Within PBEsol+SOC, monoclinic C8H5NiS5 [P2_1, #4] (remark: other calculations of this phase find no net moment) is found to have a total spin moment of 1.00 μB/formula unit. L12 Fe3Pt was studied in r²SCAN, where its magnetic moment equals 9.08 μB per formula unit. tetragonal Cl4 Cu1 Sr1 [I4/mcm, #140] was studied in PBEsol+SOC (remark: not the ground state), where its magnetic moment equals 1.00 μB/formula unit. tetragonal Cr1 F1 I4 K2 [P4/mmm, #123] was studied in r2SCAN+U, where its net moment equals 0.00 μB/formula unit. tetragonal Al5 Fe2 Hf1 [I4/mmm, #139] was studied in r²SCAN, where its magnetic moment equals 4.50 μB per formula unit. Within r²SCAN, hexagonal Fe1 Sb3 Ti2 [P6_3/mmc, #194] is found to have a net magnetic moment per formula unit of 0.00 μB. alpha-Mg3Sb2 was studied in r2SCAN+rVV10, where its total spin moment equals 0.00 μB per formula unit. tetragonal Fe1 Rh4 [I4/m, #87] was studied in AM05 (remark: not the ground state), where its net moment equals 3.35 μB/formula unit. Within r²SCAN, monoclinic Al3 O6 Sc1 [C2/m, #12] is found to have a net magnetic moment of 0.00 μB per formula unit. Within r²SCAN, orthorhombic B2 Li5 N4 Na1 [Cmcm, #63] is found to have a magnetic moment of 0.00 μB/formula unit. Within r²SCAN, monoclinic Mg2 N9 Zr6 [C2/m, #12] is found to have a total magnetic moment per formula unit of 0.00 μB. hexagonal Nb1 Te3 Zr2 [P-62m, #189] was studied in r2SCAN+rVV10, where its magnetic moment per formula unit equals 0.00 μB. Pb2FeNbO6 [Fm-3m] was studied in r2SCAN+SOC (remark: not the ground state), where its magnetic moment equals 5.00 μB per formula unit. Within r2SCAN+U, triclinic Cr1 Cu1 Fe1 O3 [P-1, #2] is found to have a magnetic moment of 0.00 μB per formula unit. orthorhombic Dy2 Ga5 Ni3 [Ibam, #72] was studied in r²SCAN (remark: 4f moments left out; the magnetic order is undecided), where its total magnetic moment equals 0.00 μB/formula unit. orthorhombic Co5 Fe2 Ge1 [Pbam, #55] was studied in r²SCAN, where its total magnetic moment equals 13.77 μB per formula unit.